Computed values

Formula & Space group & Method & Result \\
\hline
SnY2Te & P4/mmm, tetragonal & r²SCAN+rVV10 & interband ε2 at 3 eV 9.0; interband ε2 at 5 eV 7.2 \\
SrCa2Ga6 & P6/mmm & r2SCAN & interband ε2 at 3 eV 14; interband ε2 at 5 eV 6.6 \\
AlCu2Pt6 & P4_2/mnm, tetragonal & r2SCAN & interband ε2 at 0.5 eV 156; interband ε2 at 0.75 eV 93; interband ε2 at 1 eV 62; interband ε2 at 1.25 eV 49; interband ε2 at 1.5 eV 36; interband ε2 at 2 eV 22 \\
HfPdGe & P-62m & r2SCAN & interband ε2 at 0.5 eV 36; interband ε2 at 0.75 eV 42; interband ε2 at 1 eV 31; interband ε2 at 1.25 eV 24; interband ε2 at 1.5 eV 22; interband ε2 at 2 eV 16 \\
Sc3Sb2Te & P6_3/mmc, hexagonal & r²SCAN+rVV10 & interband ε2 at 3 eV 12; interband ε2 at 5 eV 8.1 \\
filled skutterudite Ru4LaAs12 & - & r2SCAN & interband ε2 at 0.5 eV 17; interband ε2 at 0.75 eV 5.8; interband ε2 at 1 eV 6.4; interband ε2 at 1.25 eV 5.5; interband ε2 at 1.5 eV 4.0; interband ε2 at 2 eV 14 \\
Pt6Mg5Y & P2/m, monoclinic & r2SCAN & interband ε2 at 3 eV 10; interband ε2 at 5 eV 5.5 \\
GaLa4SeS2 & P2/m, monoclinic & r²SCAN+rVV10 & interband ε2 at 3 eV 4.2; interband ε2 at 5 eV 6.2 \\
Ti8C2N3 & C2/m, monoclinic & r2SCAN & interband ε2 at 3 eV 12; interband ε2 at 5 eV 8.2 \\
Rh5CrSc2B2 & P4/mbm, tetragonal & r2SCAN & interband ε2 at 0.5 eV 66; interband ε2 at 0.75 eV 62; interband ε2 at 1 eV 34; interband ε2 at 1.25 eV 28; interband ε2 at 1.5 eV 27; interband ε2 at 2 eV 22 \\
IrRhSr6 & Amm2, orthorhombic & r²SCAN+rVV10 & interband ε2 at 3 eV 7.0; interband ε2 at 5 eV 2.3 \\
Ir6NbMg5 & Immm, orthorhombic & r2SCAN & interband ε2 at 0.5 eV 68; interband ε2 at 0.75 eV 47; interband ε2 at 1 eV 22; interband ε2 at 1.25 eV 16; interband ε2 at 1.5 eV 18; interband ε2 at 2 eV 21 \\
Mo4Nb5Hf & P4/mmm, tetragonal & r2SCAN & interband ε2 at 0.5 eV 122; interband ε2 at 0.75 eV 79; interband ε2 at 1 eV 47; interband ε2 at 1.25 eV 29; interband ε2 at 1.5 eV 25; interband ε2 at 2 eV 26 \\
Hf4CoP & P4/mcc & r2SCAN & interband ε2 at 0.5 eV 99; interband ε2 at 0.75 eV 50; interband ε2 at 1 eV 38; interband ε2 at 1.25 eV 37; interband ε2 at 1.5 eV 27; interband ε2 at 2 eV 17 \\
Ag5F2 & C2/m, monoclinic & r2SCAN & interband ε2 at 0.5 eV 1.3; interband ε2 at 0.75 eV 1.3; interband ε2 at 1 eV 12; interband ε2 at 1.25 eV 8.8; interband ε2 at 1.5 eV 4.4; interband ε2 at 2 eV 6.4 \\
CoMnZrSi2 & I-4m2, tetragonal & r2SCAN & interband ε2 at 3 eV 13; interband ε2 at 5 eV 9.5 \\